Computed values

We ran r2SCAN with HSE06 band edges on interstitial S in ZrOS (P213) and found that its zero phonon line (electron capture at charge +2) is 2.70 eV, its relaxation energy (electron capture at charge +2) is 1.27 eV, its emission peak if radiative (electron capture at charge +2) is 1.43 eV and its emission width at 300 K (electron capture at charge +2) is 0.64 eV.

When NbPt6Zn (P4/mmm) is calculated with r2SCAN, the reflectance (450 nm) is 66 %, the reflectance (550 nm) is 61 %, the reflectance (633 nm) is 57 % and the reflectance (650 nm) is 57 %.

We ran r2SCAN on Cu6MoO8 (Pm-3) (-1.2% uniaxial strain along [110]) and found that its density is 6.218 g/cm³, its mean distance to the nearest neighbour is 1.951 Å, its shortest distance from Mo to its first shell of neighbours is 2.135 Å, its longest distance from Mo to its first shell of neighbours is 2.152 Å and its mean transverse strain is 0.556 %.

We ran r2SCAN on Co3Ni2Rh2 (C2/m) and found that its volume is 12 Å³/atom.

When chalcopyrite MgGeAs2(100) on top of tetragonal AlGaAs2(001) [zincblende (100)], coincidence cell 3 is calculated with r2SCAN+rVV10 (remark: not checked against measurements), the valence offset (film less substrate) is -0.06 eV and the conduction offset (film less substrate) is -0.21 eV.

When Sb2OTe2 (C2/m) is calculated with r2SCAN with spin–orbit coupling (remark: The undoped crystal's own electrons and holes change the coefficient by 10 μV/K or more up to 10¹⁹ per cm³ at 300 K, up to 10²⁰ at 600 K and up to 10²⁰ at 900 K, and the second set's often at heavier doping and lower temperature too. Those values, of which some even have their sign reversed, hang on the gap, and on giving electrons and holes the same relaxation time. r2SCAN usually makes a gap too narrow. HSE06 gives these bands a gap of 0.35 eV), the undoped Seebeck coefficient (best conducting, 300 K) is -428 μV/K, the undoped Seebeck coefficient (best conducting, 600 K) is -279 μV/K, the undoped Seebeck coefficient (best conducting, 900 K) is -228 μV/K, the undoped Seebeck coefficient (second, 300 K) is 391 μV/K, the undoped Seebeck coefficient (second, 600 K) is 285 μV/K and the undoped Seebeck coefficient (second, 900 K) is 251 μV/K.

We ran HSEsol on Rb2AuCl (Fm-3m) and found that its bulk modulus is 16 GPa.

We ran r2SCAN on CaMg4Au (Pmma) and found that its bulk modulus is 43 GPa.